Simulation summary

When SrCuScS3 (space group Cmcm) is calculated with r²SCAN+SOC (remark: The undoped crystal's own electrons and holes change the coefficient by 10 μV/K or more up to 10¹⁸ per cm³ at 900 K, and the second set's often at heavier doping and lower temperature too. Those values hang on the gap, and on giving electrons and holes the same relaxation time. r2SCAN usually makes a gap too narrow), the undoped electrical conductivity over relaxation time at 600 K is 6.5e-05 ×10¹⁸ per Ω m s and the undoped electrical conductivity over relaxation time at 900 K is 0.0052 ×10¹⁸ per Ω m s.

We ran r2SCAN meta-GGA on Y4RhPd2 (space group R-3m) and found that its Y 4d contribution to N(EF) in states per eV per Y atom is 0.57, its Rh 4d contribution to N(EF) in states per eV per Rh atom is 0.24 and its Pd 4d contribution to N(EF) in states per eV per Pd atom is 0.14.

When F-43m InAs(100) on F-43m InP(100), fit 2 is calculated with HSE06 hybrid DFT, the valence band offset ΔEv (positive if lower in InP) is 0.39 eV.

We ran PET-OMat-S (machine-learned potential) on MnIrCoGe (space group F-43m) and found that its bulk modulus B is 186 GPa.

We ran r2SCAN meta-GGA on UCd2MgO6 (space group P21/c) and found that its effective electron mass in the b direction is 34 m_0 and its electron effective mass at 22° from the normal to the bc plane is 43 m_0.

When CdBe4Te5 (space group I-4m2) is calculated with r²SCAN+rVV10 and r²SCAN, the maximum squared thickness-shear coupling factor is 0.3 %, the largest effective transverse piezoelectric coefficient of a clamped film is 0.13 C/m2 and the maximum energy harvesting figure of merit is 0.2 GPa.

When Tc2MnTlO8 (space group C2/m) is calculated with r2SCAN meta-GGA, the Curie temperature is 85 K, the mean-field ordering temperature is 138 K, the Weiss temperature θW is 138 K and the magnon bandwidth is 33 meV.

We ran SevenNet-l3i5 (machine-learned potential) on a (001) slab of Pt2Co (space group Cmcm) (film thickness 5.7 Å) and found that its surface energy σ is 2.03 J/m².

We ran HSE06 hybrid DFT on LiAg4Cl5 (space group I4/m) and found that its volume per atom is 21.2 Å³ per atom.

We ran r²SCAN+rVV10 with HSE06 band edges on Ia-3 Sc2O3(100) on Pmc21 AlGaN2(010) [wurtzite (10-10)] and found that its valence band offset ΔEv (positive if lower in AlGaN2) is -1.16 eV and its conduction band offset ΔEc (positive if lower in AlGaN2) is 0.13 eV.

When PtPd7Fe4 (space group P-1) is calculated with r2SCAN meta-GGA, the 3d-projected electron count per Fe site in the occupied bands is 6.4, the occupied Fe 3d band center relative to the Fermi level is -3.59 eV, the 4d-projected electron count per Pd site in the occupied bands is 9.3, the occupied Pd 4d band center relative to the Fermi level is -3.23 eV, the 5d-projected electron count per Pt site in the occupied bands is 9.1 and the occupied Pt 5d band center relative to the Fermi level is -3.25 eV.

We ran r2SCAN meta-GGA on a (010) slab of W2CuBiO8 (space group P-1) (outermost layer half a plane of BiCu, subsurface O) and found that its theoretical Eg,surf is 1.21 eV.